First-principles data

We ran r2SCAN on tetragonal Zr5VAu2 (#115) and found that its Drude plasma energy ħΩ_p is 2.13 eV, its root mean square (RMS) electron velocity on the Fermi surface is 2.49 ×10⁵ m/s, its product of electrical resistivity ρ and carrier mean free path λ is 29.9 ×10⁻¹⁶ Ω m², its ωp,min is 1.74 eV, its maximum plasma frequency is 2.31 eV and its resistivity × MFP along the best axis is 26.5 ×10⁻¹⁶ Ω m².
When orthorhombic Au3SiBi (#74) is calculated with r2SCAN, the Drude plasma energy ħΩ_p is 5.58 eV, the root mean square (RMS) electron velocity on the Fermi surface is 9.49 ×10⁵ m/s, the product of electrical resistivity ρ and carrier mean free path λ is 15.5 ×10⁻¹⁶ Ω m², the ωp,min is 3.14 eV, the maximum plasma frequency is 6.53 eV and the resistivity × MFP along the best axis is 11.5 ×10⁻¹⁶ Ω m².
We ran r2SCAN on monoclinic BaLaAu2 (#11) and found that its Drude plasma energy ħΩ_p is 2.85 eV, its root mean square (RMS) electron velocity on the Fermi surface is 3.28 ×10⁵ m/s, its product of electrical resistivity ρ and carrier mean free path λ is 21.6 ×10⁻¹⁶ Ω m², its ωp,min is 2.55 eV, its maximum plasma frequency is 3.27 eV and its resistivity × MFP along the best axis is 17.2 ×10⁻¹⁶ Ω m².
We ran r2SCAN on orthorhombic Ti3Nb2Pt (#65) and found that its Drude plasma energy ħΩ_p is 4.02 eV, its root mean square (RMS) electron velocity on the Fermi surface is 3.13 ×10⁵ m/s, its product of electrical resistivity ρ and carrier mean free path λ is 10.4 ×10⁻¹⁶ Ω m², its ωp,min is 3.83 eV, its maximum plasma frequency is 4.14 eV and its resistivity × MFP along the best axis is 9.58 ×10⁻¹⁶ Ω m².
We ran r2SCAN on MnRhIr4 (C2/m) and found that its Drude plasma energy ħΩ_p is 3.31 eV, its root mean square (RMS) electron velocity on the Fermi surface is 2.59 ×10⁵ m/s, its product of electrical resistivity ρ and carrier mean free path λ is 13.0 ×10⁻¹⁶ Ω m², its ωp,min is 3.04 eV, its maximum plasma frequency is 3.65 eV and its resistivity × MFP along the best axis is 11.2 ×10⁻¹⁶ Ω m².
When monoclinic Zn5Ga7 (#12) is calculated with r2SCAN, the Drude plasma energy ħΩ_p is 6.94 eV, the root mean square (RMS) electron velocity on the Fermi surface is 10.2 ×10⁵ m/s, the product of electrical resistivity ρ and carrier mean free path λ is 11.2 ×10⁻¹⁶ Ω m², the ωp,min is 5.36 eV, the maximum plasma frequency is 8.28 eV and the resistivity × MFP along the best axis is 7.89 ×10⁻¹⁶ Ω m².
When orthorhombic Ta5Nb6W (#71) is calculated with r2SCAN, the Drude plasma energy ħΩ_p is 7.21 eV, the root mean square (RMS) electron velocity on the Fermi surface is 5.47 ×10⁵ m/s, the product of electrical resistivity ρ and carrier mean free path λ is 5.51 ×10⁻¹⁶ Ω m², the ωp,min is 6.52 eV, the maximum plasma frequency is 7.98 eV and the resistivity × MFP along the best axis is 4.50 ×10⁻¹⁶ Ω m².
When Ni9Sn2Ge (P4/mmm) is calculated with r2SCAN, the Drude plasma energy ħΩ_p is 1.79 eV, the root mean square (RMS) electron velocity on the Fermi surface is 1.74 ×10⁵ m/s, the product of electrical resistivity ρ and carrier mean free path λ is 33.2 ×10⁻¹⁶ Ω m², the ωp,min is 1.56 eV, the maximum plasma frequency is 1.90 eV and the resistivity × MFP along the best axis is 30.3 ×10⁻¹⁶ Ω m².
We ran r2SCAN on triclinic NiAu7Zn4 (#2) and found that its Drude plasma energy ħΩ_p is 5.42 eV, its root mean square (RMS) electron velocity on the Fermi surface is 7.90 ×10⁵ m/s, its product of electrical resistivity ρ and carrier mean free path λ is 14.3 ×10⁻¹⁶ Ω m², its ωp,min is 4.70 eV, its maximum plasma frequency is 5.98 eV and its resistivity × MFP along the best axis is 12.7 ×10⁻¹⁶ Ω m².
We ran r2SCAN on tetragonal Y8Ge5Se (#82) and found that its Drude plasma energy ħΩ_p is 1.58 eV, its root mean square (RMS) electron velocity on the Fermi surface is 2.05 ×10⁵ m/s, its product of electrical resistivity ρ and carrier mean free path λ is 42.5 ×10⁻¹⁶ Ω m², its ωp,min is 1.51 eV, its maximum plasma frequency is 1.71 eV and its resistivity × MFP along the best axis is 36.9 ×10⁻¹⁶ Ω m².
We ran r2SCAN on tetragonal MgPdZn2 (#139) and found that its Drude plasma energy ħΩ_p is 6.87 eV, its root mean square (RMS) electron velocity on the Fermi surface is 11.5 ×10⁵ m/s, its product of electrical resistivity ρ and carrier mean free path λ is 12.3 ×10⁻¹⁶ Ω m², its ωp,min is 5.21 eV, its maximum plasma frequency is 7.56 eV and its resistivity × MFP along the best axis is 10.7 ×10⁻¹⁶ Ω m².
When tetragonal Ti2MnCoIr2Ga2 (#115) is calculated with r2SCAN, the Drude plasma energy ħΩ_p is 2.52 eV, the root mean square (RMS) electron velocity on the Fermi surface is 3.31 ×10⁵ m/s, the product of electrical resistivity ρ and carrier mean free path λ is 28.8 ×10⁻¹⁶ Ω m², the ωp,min is 2.46 eV, the maximum plasma frequency is 2.62 eV and the resistivity × MFP along the best axis is 28.0 ×10⁻¹⁶ Ω m².
When tetragonal LiSr2Pt4Ge3 (#115) is calculated with r2SCAN, the Drude plasma energy ħΩ_p is 4.23 eV, the root mean square (RMS) electron velocity on the Fermi surface is 5.38 ×10⁵ m/s, the product of electrical resistivity ρ and carrier mean free path λ is 15.3 ×10⁻¹⁶ Ω m², the ωp,min is 3.38 eV, the maximum plasma frequency is 4.60 eV and the resistivity × MFP along the best axis is 12.5 ×10⁻¹⁶ Ω m².
When tetragonal BaPtGe3 (#107) is calculated with r2SCAN, the Drude plasma energy ħΩ_p is 4.63 eV, the root mean square (RMS) electron velocity on the Fermi surface is 7.80 ×10⁵ m/s, the product of electrical resistivity ρ and carrier mean free path λ is 18.7 ×10⁻¹⁶ Ω m², the ωp,min is 4.01 eV, the maximum plasma frequency is 4.91 eV and the resistivity × MFP along the best axis is 17.4 ×10⁻¹⁶ Ω m².
We ran r2SCAN on tetragonal AgAuZn5 (#123) and found that its Drude plasma energy ħΩ_p is 8.37 eV, its root mean square (RMS) electron velocity on the Fermi surface is 12.5 ×10⁵ m/s, its product of electrical resistivity ρ and carrier mean free path λ is 9.07 ×10⁻¹⁶ Ω m², its ωp,min is 8.03 eV, its maximum plasma frequency is 8.53 eV and its resistivity × MFP along the best axis is 8.84 ×10⁻¹⁶ Ω m².
When tetragonal Ho3Al2 (#136) is calculated with r2SCAN, the Drude plasma energy ħΩ_p is 1.16 eV, the root mean square (RMS) electron velocity on the Fermi surface is 1.46 ×10⁵ m/s, the product of electrical resistivity ρ and carrier mean free path λ is 58.6 ×10⁻¹⁶ Ω m², the ωp,min is 1.14 eV, the maximum plasma frequency is 1.19 eV and the resistivity × MFP along the best axis is 58.4 ×10⁻¹⁶ Ω m².
When CaMg2Ga4 (C2/c) is calculated with r2SCAN, the Drude plasma energy ħΩ_p is 3.93 eV, the root mean square (RMS) electron velocity on the Fermi surface is 6.23 ×10⁵ m/s, the product of electrical resistivity ρ and carrier mean free path λ is 21.7 ×10⁻¹⁶ Ω m², the ωp,min is 3.20 eV, the maximum plasma frequency is 4.65 eV and the resistivity × MFP along the best axis is 17.1 ×10⁻¹⁶ Ω m².
We ran r2SCAN on NbNiP2 (P63/mmc) and found that its Drude plasma energy ħΩ_p is 4.66 eV, its root mean square (RMS) electron velocity on the Fermi surface is 5.60 ×10⁵ m/s, its product of electrical resistivity ρ and carrier mean free path λ is 13.2 ×10⁻¹⁶ Ω m², its ωp,min is 3.60 eV, its maximum plasma frequency is 6.27 eV and its resistivity × MFP along the best axis is 7.69 ×10⁻¹⁶ Ω m².
We ran r2SCAN on tetragonal MoPd7 (#139) and found that its Drude plasma energy ħΩ_p is 3.83 eV, its root mean square (RMS) electron velocity on the Fermi surface is 3.25 ×10⁵ m/s, its product of electrical resistivity ρ and carrier mean free path λ is 12.2 ×10⁻¹⁶ Ω m², its ωp,min is 3.49 eV, its maximum plasma frequency is 3.98 eV and its resistivity × MFP along the best axis is 11.4 ×10⁻¹⁶ Ω m².
We ran r2SCAN on orthorhombic Ba2AlGe2 (#72) and found that its Drude plasma energy ħΩ_p is 2.65 eV, its root mean square (RMS) electron velocity on the Fermi surface is 4.05 ×10⁵ m/s, its product of electrical resistivity ρ and carrier mean free path λ is 30.0 ×10⁻¹⁶ Ω m², its ωp,min is 1.35 eV, its maximum plasma frequency is 3.84 eV and its resistivity × MFP along the best axis is 15.5 ×10⁻¹⁶ Ω m².
When MgZr12Al3 (P4/mmm) is calculated with r2SCAN, the Drude plasma energy ħΩ_p is 2.92 eV, the root mean square (RMS) electron velocity on the Fermi surface is 2.85 ×10⁵ m/s, the product of electrical resistivity ρ and carrier mean free path λ is 17.6 ×10⁻¹⁶ Ω m², the ωp,min is 2.90 eV, the maximum plasma frequency is 2.98 eV and the resistivity × MFP along the best axis is 17.5 ×10⁻¹⁶ Ω m².
We ran r2SCAN on tetragonal Hf2Pt9Zn (#123) and found that its Drude plasma energy ħΩ_p is 3.49 eV, its root mean square (RMS) electron velocity on the Fermi surface is 3.76 ×10⁵ m/s, its product of electrical resistivity ρ and carrier mean free path λ is 17.8 ×10⁻¹⁶ Ω m², its ωp,min is 3.28 eV, its maximum plasma frequency is 3.59 eV and its resistivity × MFP along the best axis is 16.4 ×10⁻¹⁶ Ω m².
We ran r2SCAN on tetragonal Ca2Zn3InAl4 (#115) and found that its Drude plasma energy ħΩ_p is 5.01 eV, its root mean square (RMS) electron velocity on the Fermi surface is 8.51 ×10⁵ m/s, its product of electrical resistivity ρ and carrier mean free path λ is 18.1 ×10⁻¹⁶ Ω m², its ωp,min is 3.17 eV, its maximum plasma frequency is 5.72 eV and its resistivity × MFP along the best axis is 14.4 ×10⁻¹⁶ Ω m².
When YNiRu2C (P4/mmm) is calculated with r2SCAN, the Drude plasma energy ħΩ_p is 3.50 eV, the root mean square (RMS) electron velocity on the Fermi surface is 4.52 ×10⁵ m/s, the product of electrical resistivity ρ and carrier mean free path λ is 20.4 ×10⁻¹⁶ Ω m², the ωp,min is 2.41 eV, the maximum plasma frequency is 3.94 eV and the resistivity × MFP along the best axis is 16.2 ×10⁻¹⁶ Ω m².
When orthorhombic Sc4AsSe3 (#65) is calculated with r2SCAN, the Drude plasma energy ħΩ_p is 4.16 eV, the root mean square (RMS) electron velocity on the Fermi surface is 5.16 ×10⁵ m/s, the product of electrical resistivity ρ and carrier mean free path λ is 15.6 ×10⁻¹⁶ Ω m², the ωp,min is 3.89 eV, the maximum plasma frequency is 4.39 eV and the resistivity × MFP along the best axis is 14.3 ×10⁻¹⁶ Ω m².
When orthorhombic Ba2Mg5Ag5 (#47) is calculated with r2SCAN, the Drude plasma energy ħΩ_p is 4.52 eV, the root mean square (RMS) electron velocity on the Fermi surface is 6.42 ×10⁵ m/s, the product of electrical resistivity ρ and carrier mean free path λ is 17.2 ×10⁻¹⁶ Ω m², the ωp,min is 3.65 eV, the maximum plasma frequency is 5.78 eV and the resistivity × MFP along the best axis is 11.5 ×10⁻¹⁶ Ω m².
We ran r2SCAN on tetragonal Zr4MoCu3 (#123) and found that its Drude plasma energy ħΩ_p is 3.66 eV, its root mean square (RMS) electron velocity on the Fermi surface is 3.75 ×10⁵ m/s, its product of electrical resistivity ρ and carrier mean free path λ is 14.6 ×10⁻¹⁶ Ω m², its ωp,min is 2.38 eV, its maximum plasma frequency is 4.15 eV and its resistivity × MFP along the best axis is 11.6 ×10⁻¹⁶ Ω m².
When tetragonal MgPd12Ga3 (#123) is calculated with r2SCAN, the Drude plasma energy ħΩ_p is 4.25 eV, the root mean square (RMS) electron velocity on the Fermi surface is 3.46 ×10⁵ m/s, the product of electrical resistivity ρ and carrier mean free path λ is 10.8 ×10⁻¹⁶ Ω m², the ωp,min is 3.70 eV, the maximum plasma frequency is 4.50 eV and the resistivity × MFP along the best axis is 9.87 ×10⁻¹⁶ Ω m².
When cubic Laves phase EuIr2 is calculated with r2SCAN, the Drude plasma energy ħΩ_p is 3.65 eV, the root mean square (RMS) electron velocity on the Fermi surface is 2.62 ×10⁵ m/s, the product of electrical resistivity ρ and carrier mean free path λ is 12.2 ×10⁻¹⁶ Ω m² and the current spin polarization is -31 %.
When tetragonal Hf4NbZn3 (#123) is calculated with r2SCAN, the Drude plasma energy ħΩ_p is 3.86 eV, the root mean square (RMS) electron velocity on the Fermi surface is 3.57 ×10⁵ m/s, the product of electrical resistivity ρ and carrier mean free path λ is 12.9 ×10⁻¹⁶ Ω m², the ωp,min is 2.08 eV, the maximum plasma frequency is 4.50 eV and the resistivity × MFP along the best axis is 9.79 ×10⁻¹⁶ Ω m².
When orthorhombic TiTa6Nb5 (#71) is calculated with r2SCAN, the Drude plasma energy ħΩ_p is 5.30 eV, the root mean square (RMS) electron velocity on the Fermi surface is 3.76 ×10⁵ m/s, the product of electrical resistivity ρ and carrier mean free path λ is 7.41 ×10⁻¹⁶ Ω m², the ωp,min is 5.01 eV, the maximum plasma frequency is 5.61 eV and the resistivity × MFP along the best axis is 6.81 ×10⁻¹⁶ Ω m².
We ran r2SCAN on tetragonal Ta5W (#123) and found that its Drude plasma energy ħΩ_p is 7.23 eV, its root mean square (RMS) electron velocity on the Fermi surface is 5.89 ×10⁵ m/s, its product of electrical resistivity ρ and carrier mean free path λ is 5.82 ×10⁻¹⁶ Ω m², its ωp,min is 5.58 eV, its maximum plasma frequency is 7.93 eV and its resistivity × MFP along the best axis is 4.77 ×10⁻¹⁶ Ω m².